DFT results

With PET-OMAD-S+D3(BJ) (machine-learned potential), we obtain for Al2SSe2 (Imm2, #44) a unit cell volume of 222.9 Å³ and a number of atoms in the cell of 10. With GGA-PBEsol, we obtain for Nb4Ge3C (P-43m, #215) a unit cell volume (Z = 1) of 166.6 Å³. With HSE06+D3, we obtain for NbTcS4 (Pmma, #51) a unit cell volume of 204.4 Å³, a number of formula units Z of 2 and a volume per atom of 17.03 Å³. With r²SCAN, we obtain for ScNbC2 (P63/mmc) a unit cell volume of 94.16 Å³ and a number of atoms in the cell of 8. With GGA-PBEsol, we obtain for NiPS (Pca21, #29) a unit cell volume of 162.9 Å³, a number of formula units Z of 4 and a volume per atom of 13.58 Å³. Calculations on CoNiAl2 (Pmc21) with PET-OMat-S (machine-learned potential) yield a unit cell volume of 97.36 Å³ and a number of atoms in the cell of 8. Calculations on B2 LiHg with GGA-PBEsol yield a unit cell volume of 34.61 Å³, a number of atoms in the cell of 2 and a volume per atom of 17.30 Å³. Calculations on Al2Si2O7 (C2/c, #15) with r²SCAN yield a unit cell volume (Z = 4) of 462.9 Å³ and a volume per atom of 10.52 Å³. Calculations on Mo2CrB2 (P4/mbm, #127) with r²SCAN yield a unit cell volume of 105.4 Å³, a number of formula units Z of 2 and a volume per atom of 10.54 Å³. Calculations on Ta4ReWMn2 (Pmm2, #25) with MACE-MPA-0 (machine-learned potential) yield a unit cell volume (8 atoms) of 125.8 Å³. Calculations on CsAlAs2O7 (P21/c, #14) with r2SCAN+rVV10 yield a unit cell volume of 632.7 Å³, a number of atoms in the cell of 44 and a volume per atom of 14.38 Å³. With r2SCAN+rVV10+SOC, we obtain for ZnPb3S3Se (R3m, #160) a unit cell volume (hexagonal axes) of 597.3 Å³ and a number of atoms in the cell of 24.